Calculated properties

monoclinic Rb3La2NpTe6 (C2/m)
functional: r²SCAN+rVV10 shifted to the HSE06 gap
calculated optical absorption onset relative to E_g: 0.48 eV
direct absorption onset at α = 10 μm⁻¹: 3.35 eV
direct-transition absorption coefficient α(589 nm): 0.00 per μm
theoretical maximum power conversion efficiency of a 0.5 μm thick solar cell from direct absorption: 12.5 %

Sr7Ir4O15 (P21)
functional: r²SCAN shifted to the HSE06 gap
calculated optical absorption onset relative to E_g: 0.09 eV
direct-transition absorption coefficient α(589 nm): 7.8 per μm
theoretical maximum power conversion efficiency of a 0.5 μm thick solar cell from direct absorption: 30.2 %

orthorhombic MgCd3O4 (Pmmm)
functional: r²SCAN shifted to the HSE06 gap
calculated optical absorption onset relative to E_g: 1.48 eV
direct absorption onset at α = 10 μm⁻¹: 3.35 eV
direct-transition absorption coefficient α(589 nm): 0.074 per μm
theoretical maximum power conversion efficiency of a 0.5 μm thick solar cell from direct absorption: 4.7 %

triclinic Co2Mn3Fe(PO4)6 (P1)
functional: r²SCAN+U shifted to the HSE06 gap
calculated optical absorption onset relative to E_g: 0.19 eV
direct absorption onset at α = 10 μm⁻¹: 2.62 eV
direct-transition absorption coefficient α(589 nm): 0.00 per μm
theoretical maximum power conversion efficiency of a 0.5 μm thick solar cell from direct absorption: 15.1 %

PbRhPuO6 (P-31c)
functional: r²SCAN shifted to the HSE06 gap
calculated optical absorption onset relative to E_g: 0.11 eV
direct absorption onset at α = 10 μm⁻¹: 1.75 eV
direct-transition absorption coefficient α(589 nm): 19 per μm
theoretical maximum power conversion efficiency of a 0.5 μm thick solar cell from direct absorption: 26.7 %

triclinic V4(P4O13)(PO4)(P2O7) (P-1)
functional: r²SCAN+U shifted to the HSE06 gap
calculated optical absorption onset relative to E_g: 0.01 eV
direct absorption onset at α = 10 μm⁻¹: 1.78 eV
theoretical maximum power conversion efficiency of a 0.5 μm thick solar cell from direct absorption: 24.3 %

tetragonal Cs2GeI2Cl4 (I4/mmm)
functional: r²SCAN+rVV10 shifted to the HSE06 gap
calculated optical absorption onset relative to E_g: 0.45 eV
direct absorption onset at α = 10 μm⁻¹: 2.69 eV
direct-transition absorption coefficient α(589 nm): 1.7 per μm
theoretical maximum power conversion efficiency of a 0.5 μm thick solar cell from direct absorption: 18.3 %

monoclinic Cs2Rb2PuO6 (C2/m)
functional: r²SCAN shifted to the HSE06 gap
calculated optical absorption onset relative to E_g: 1.18 eV
direct absorption onset at α = 10 μm⁻¹: 3.92 eV
direct-transition absorption coefficient α(589 nm): 0.00 per μm
theoretical maximum power conversion efficiency of a 0.5 μm thick solar cell from direct absorption: 1.4 %

Mg2In3VS8 (R-3m)
functional: r²SCAN shifted to the HSE06 gap
calculated optical absorption onset relative to E_g: 0.24 eV
direct absorption onset at α = 10 μm⁻¹: 2.83 eV
direct-transition absorption coefficient α(589 nm): 0.072 per μm
theoretical maximum power conversion efficiency of a 0.5 μm thick solar cell from direct absorption: 11.9 %

rhombohedral TlTmSe2 (R-3m)
functional: r²SCAN+rVV10 shifted to the HSE06 gap
remark: 4f levels left out
calculated optical absorption onset relative to E_g: 1.36 eV
direct absorption onset at α = 10 μm⁻¹: 3.37 eV
direct-transition absorption coefficient α(589 nm): 0.00 per μm
theoretical maximum power conversion efficiency of a 0.5 μm thick solar cell from direct absorption: 3.2 %

triclinic SrFeF6 (P-1)
functional: r²SCAN+U shifted to the HSE06 gap
calculated optical absorption onset relative to E_g: 0.16 eV
direct absorption onset at α = 10 μm⁻¹: 3.91 eV
direct-transition absorption coefficient α(589 nm): 0.31 per μm
theoretical maximum power conversion efficiency of a 0.5 μm thick solar cell from direct absorption: 14.7 %

trigonal CaMgPuO6 (P-31c)
functional: r²SCAN shifted to the HSE06 gap
calculated optical absorption onset relative to E_g: 0.08 eV
direct absorption onset at α = 10 μm⁻¹: 2.52 eV
direct-transition absorption coefficient α(589 nm): 0.00 per μm
theoretical maximum power conversion efficiency of a 0.5 μm thick solar cell from direct absorption: 14.3 %

monoclinic PtC10N2H10Cl4 (C2/m)
functional: r²SCAN+rVV10 shifted to the HSE06 gap
calculated optical absorption onset relative to E_g: 0.04 eV
direct absorption onset at α = 10 μm⁻¹: 4.22 eV
direct-transition absorption coefficient α(589 nm): 1.1 per μm
theoretical maximum power conversion efficiency of a 0.5 μm thick solar cell from direct absorption: 15.1 %

trigonal IrAsBr2 (P3m1)
functional: r²SCAN+rVV10 shifted to the HSE06 gap
calculated optical absorption onset relative to E_g: 0.55 eV
direct absorption onset at α = 10 μm⁻¹: 3.00 eV
direct-transition absorption coefficient α(589 nm): 0.00 per μm
theoretical maximum power conversion efficiency of a 0.5 μm thick solar cell from direct absorption: 5.3 %

rhombohedral CoCmO3 (R-3c)
functional: r²SCAN+U shifted to the HSE06 gap
calculated optical absorption onset relative to E_g: 0.24 eV
direct absorption onset at α = 10 μm⁻¹: 3.32 eV
direct-transition absorption coefficient α(589 nm): 0.00 per μm
theoretical maximum power conversion efficiency of a 0.5 μm thick solar cell from direct absorption: 6.5 %

monoclinic AgNpBr5 (C2/c)
functional: r²SCAN+rVV10 shifted to the HSE06 gap
calculated optical absorption onset relative to E_g: 0.09 eV
direct absorption onset at α = 10 μm⁻¹: 2.60 eV
direct-transition absorption coefficient α(589 nm): 0.00 per μm
theoretical maximum power conversion efficiency of a 0.5 μm thick solar cell from direct absorption: 12.6 %